Computed values

MoS<sub>6</sub>Se<sub>2</sub>W<sub>3</sub> (space group P-6m2, No. 187) / r2SCAN+rVV10 / energy above hull 26 meV/atom / cohesive energy 5.44 eV/atom / density 7.38 g/cm³ / formation energy with spin-orbit coupling -0.831 eV/atom
K4CrCl6 (space group P4/mnc) / r2SCAN+U+rVV10 / energy above hull 18 meV/atom / density 2.40 g/cm³
Ba<sub>4</sub>Cd<sub>3</sub>S<sub>10</sub>Tb<sub>2</sub> (space group Cmc2<sub>1</sub>, No. 36) / r2SCAN+rVV10 (remark: 4f levels left out) / energy above hull 8 meV/atom / density 5.11 g/cm³
AgNp<sub>3</sub>S<sub>8</sub>Tl<sub>2</sub> (space group Cm, No. 8) / r2SCAN+rVV10 / energy above hull 120 meV/atom / cohesive energy 4.59 eV/atom / density 6.23 g/cm³ / formation energy with spin-orbit coupling -1.189 eV/atom
Ca<sub>2</sub>MgS<sub>6</sub>U (space group P2<sub>1</sub>/c, No. 14) / DFT-r2SCAN / energy above hull 81 meV/atom / cohesive energy 4.71 eV/atom / density 3.94 g/cm³ / formation energy with spin-orbit coupling -1.826 eV/atom
Bi<sub>2</sub>K<sub>5</sub>Li (space group P6<sub>3</sub>/mmc, No. 194) / r2SCAN+rVV10 / energy above hull 23 meV/atom / cohesive energy 1.92 eV/atom / density 3.07 g/cm³ / formation energy with spin-orbit coupling -0.500 eV/atom
Br<sub>4</sub>EuK<sub>2</sub> (space group Pbam, No. 55) / r2SCAN+rVV10 / energy above hull 16 meV/atom / cohesive energy 3.58 eV/atom / density 3.72 g/cm³
BaHCl (space group P4/nmm) / DFT-r2SCAN / energy above hull 0.0 meV/atom / cohesive energy 3.75 eV/atom / density 4.12 g/cm³; vs measured: density 4.15 g/cm³ (PbFCl type)
Ga<sub>3</sub>InSb<sub>4</sub> (space group P-43m, No. 215) / r2SCAN+rVV10 / energy above hull 14 meV/atom / cohesive energy 3.06 eV/atom / density 5.62 g/cm³ / formation energy with spin-orbit coupling -0.191 eV/atom
CaF<sub>6</sub>Np (space group Fm-3m, No. 225) / r2SCAN+U / energy above hull 75 meV/atom / density 3.75 g/cm³
AgCs<sub>2</sub>S<sub>6</sub>U<sub>2</sub> (space group C2/m, No. 12) / r2SCAN+rVV10 / energy above hull 43 meV/atom / cohesive energy 4.68 eV/atom / density 5.17 g/cm³ / formation energy with spin-orbit coupling -1.489 eV/atom
GaInMgS<sub>4</sub> (space group Imma, No. 74) / DFT-r2SCAN / energy above hull 36 meV/atom / cohesive energy 3.71 eV/atom / density 3.89 g/cm³